Computed values

crystal	symmetry	method	remark	result
Rb3PuF6	P21/c, no. 14	r2SCAN+U	-	calculated smallest valence-to-conduction band separation at the same k-point 2.31 eV; calculated Eg (with SOC) 1.97 eV
RaVN2	Cmce, no. 64	HSE06	-	calculated smallest valence-to-conduction band separation at the same k-point 1.28 eV; calculated Eg (with SOC) 1.17 eV; calculated direct band gap with SOC 1.28 eV
Ba4GaNbO8	P21/c, no. 14	HSE06	-	calculated smallest valence-to-conduction band separation at the same k-point 4.69 eV; calculated Eg (with SOC) 4.68 eV
K2HgTeSe	P21/m	HSE06	-	calculated smallest valence-to-conduction band separation at the same k-point 1.67 eV; calculated Eg (with SOC) 1.47 eV; calculated direct band gap with SOC 1.57 eV
SrMnSbF	P4/nmm, no. 129	r²SCAN	-	calculated smallest valence-to-conduction band separation at the same k-point 1.13 eV; calculated Eg (with SOC) 0.80 eV
Na6MnBr6Cl2	Fm-3m, no. 225	HSE06	-	calculated smallest valence-to-conduction band separation at the same k-point 4.91 eV
LaYO2Se	P21/m	HSE06	-	calculated smallest valence-to-conduction band separation at the same k-point 3.76 eV; calculated Eg (with SOC) 3.38 eV
YBi3O6	R-3, no. 148	HSE06	-	calculated smallest valence-to-conduction band separation at the same k-point 3.62 eV
Nd5Co2O12	P1, no. 1	HSE06	4f levels left out	calculated smallest valence-to-conduction band separation at the same k-point 1.85 eV
FrUSe3	Pm-3m, no. 221	HSE06	-	calculated smallest valence-to-conduction band separation at the same k-point 1.07 eV
Ga7Se10	R32, no. 155	HSE06	-	calculated smallest valence-to-conduction band separation at the same k-point 2.59 eV; calculated Eg (with SOC) 2.54 eV
Cs2LiAlCl6	P-3m1, no. 164	HSE06	-	calculated smallest valence-to-conduction band separation at the same k-point 6.24 eV; calculated Eg (with SOC) 6.24 eV
Rb3Mn2GeCl9	P-3m1	r2SCAN+U+rVV10	-	calculated smallest valence-to-conduction band separation at the same k-point 3.46 eV
InNb3O9	Cc	HSE06	-	calculated smallest valence-to-conduction band separation at the same k-point 3.73 eV; calculated Eg (with SOC) 3.73 eV
Co4B6O13	I-43m, no. 217	r2SCAN+U	-	calculated smallest valence-to-conduction band separation at the same k-point 3.72 eV
MgCd2Te3	Cc, no. 9	HSE06	-	calculated smallest valence-to-conduction band separation at the same k-point 2.08 eV; calculated Eg (with SOC) 1.79 eV